Calculated properties

Q: What does r²SCAN give for K2CdTl3 (space group Cm)?
A: The reflectance at 450 nm is 59 %, the reflectance at 550 nm is 53 %, the reflectance at 633 nm is 47 % and the reflectance at 650 nm is 47 %.

Task: estimate the r2SCAN+rVV10 shifted to the HSE06 gap result for RaTl₂S₂ (space group R3̄m, #166).
Answer: theoretical absorption onset relative to the band gap 0.37 eV, threshold energy for direct absorption of 10 per micrometer 3.18 eV, α_direct at λ = 589 nm 0.00 per μm and maximum theoretical PV efficiency for a 0.5-micrometer-thick absorber (direct absorption only) 11.1 %

Q: What does r2SCAN+rVV10 give for OsLa₆K₂I₁₂ (space group P2₁/c, #14)?
A: The atomic volume is 43 Å3/atom.

Task: estimate the r²SCAN result for CeBaNa₂F₈ (space group I4̄m2, #119).
Answer: d_NN(Ce–F) 2.28 angstrom, d_NN(Na–F) 2.50 angstrom and d_NN(Ba–F) 2.60 angstrom

Task: estimate the LDA result for MoIrO₅ (space group Amm2, #38) (under 4 GPa).
Answer: density of states within about 0.2 eV of the Fermi energy 0.269 states/eV per atom

Q: What does r2SCAN+rVV10 give for amorphous Ge₁₆Sb₄₈Te₃₆ (at.%) (remark: a learned potential made the glass)?
A: The harmonic specific heat at 100 K is 0.174 kJ/(kg K), the harmonic specific heat at 150 K is 0.194 kJ/(kg K), the harmonic specific heat at 200 K is 0.203 kJ/(kg K), the harmonic specific heat at 250 K is 0.207 kJ/(kg K), the harmonic specific heat at 300 K is 0.209 kJ/(kg K) and the harmonic specific heat at 400 K is 0.212 kJ/(kg K).

Q: What does HSE06 give for SnCdK₂Br₆ (space group R3, #146)?
A: The theoretical bandgap is 2.5 eV.

Task: estimate the r2SCAN+rVV10 with HSE06 band edges result for Cl incorporated on the Se sublattice in LaSe₂ (space group P2₁/c, #14) (Wyckoff 4e, fractional coordinates (0.13, 0.74, 0.13), defect formation energy minimized over allowed chemical potentials) (remark: further charges may be stable).
Answer: defect formation energy with E_F halfway between the VBM and CBM 0.74 eV

Task: estimate the PBEsol result for AuFe₂Zr₃ (space group P4/mmm, #123).
Answer: heat of formation -0.3 eV atom⁻¹

Q: What does r²SCAN give for Hg₃FrF₇ (space group C2/m, #12)?
A: The CBM effective mass is 0.43 m0.

Task: estimate the r²SCAN result for FeCuSe₂ (space group P4̄2m, #111).
Answer: T_N 796 K, T_MF 1230 K, asymptotic Curie temperature -1080 K, magnon bandwidth 162 meV, highest magnon speed 67 km s⁻¹ and minimum magnon velocity v_min 34 km s⁻¹

Q: What does MS2 give for Ba3Zr2S7 (space group P42/mnm)?
A: The heat of formation is -2.1 eV atom⁻¹.

Task: estimate the EV93 result for GaBiAg₂S₄ (space group I4̄, #82).
Answer: CBM effective mass 0.76 m0

Q: What does r2SCAN+rVV10 give for amorphous (Ta₂O₅)₀.₃₅₁(GeO₂)₀.₆₄₉ (remark: a learned potential made the glass; this method failed its lab check; its conductivities tend to be low)?
A: The Allen-Feldman thermal conductivity at 600 K is 0.688 W m⁻¹ K⁻¹.

Task: estimate the r²SCAN result for a K₂CaH₄F₈(101) slab (space group P4/nnc, #126) (remark: perhaps lowered by a distortion).
Answer: surface energy per unit area 0.3 J/m²

Task: estimate the HSE06 result for interstitial H in SnCdSbP (space group Cc, #9).
Answer: (0/+) donor level above the valence band 0.59 eV and donor ionization energy (0/+) 0.00 eV

Task: estimate the r2SCAN+U result for VCuFrF₆ (space group Imma, #74).
Answer: local magnetic moment on V 1.51 Bohr magnetons

Task: estimate the r²SCAN result for Ga₂Nb₂Zr (space group P4/mbm, #127).
Answer: average Bader volume of Zr 16.0 Å³, average Bader volume of Nb 17.9 Å³ and average Bader volume of Ga 18.1 Å³

Q: What does r²SCAN give for Ba2UVS6 (space group Fm-3m)?
A: The local magnetic moment on U is 1.26 Bohr magnetons, the local magnetic moment on V is 1.56 Bohr magnetons and the local magnetic moment on S is -0.06 Bohr magnetons.

Q: What does r2SCAN + spin-orbit coupling give for Ga₂ZnMn (space group P4/mmm, #123)?
A: The magnetocrystalline anisotropy energy per unit volume is -0.090 MJ/m³ and the MCA energy is -0.033 meV per magnetic atom.

Task: estimate the optB86b-vdW result for BaMn2P2 (space group I4/mmm).
Answer: K_0 93 GPa

Q: What does r2SCAN+U give for a neutral O vacancy in GdFeO3-type VYO₃ (under oxygen-rich conditions, 8d position at fractional coordinates 0.19, 0.56, 0.69)?
A: The net moment change is 2 Bohr magnetons.

Task: estimate the DD-RSH-CAM result for interstitial H in monoclinic Cu₂SiS₃.
Answer: (-/+) transition level above the valence band 1.28 eV and (-/+) transition level below the conduction band 1.67 eV

Task: estimate the r2SCAN+rVV10 result for BiSbSe₃ (space group Pnma, #62) (at T = 300 K).
Answer: median mean free path of heat carriers 20 nm, v_median of heat-carrying phonons 1.4 km s⁻¹ and median lifetime of the phonons responsible for heat conduction 13 ps